DFT results

Formula	Symmetry	System	Functional	Result
AgCr2S4	C2/m	-	r²SCAN	V_zz at the Ag nucleus -2.44 ×10²¹ V/m²; silver electric field gradient (EFG) asymmetry parameter 0.87; V_zz at the Cr nucleus -0.82 ×10²¹ V/m²; chromium electric field gradient (EFG) asymmetry parameter 0.41; modulus of the chromium nuclear quadrupole coupling e²Qq/h 2.98 MHz; highest-frequency Cr NQR line 1.53 MHz
Mg2Zr2Zn	-	slab model of the (001) surface, ~10 Å thick, indexed on the ordered crystal's axes	optB88-vdW	mean density of states in a window of roughly ±0.2 eV centred on E_F 0.774 states/eV per atom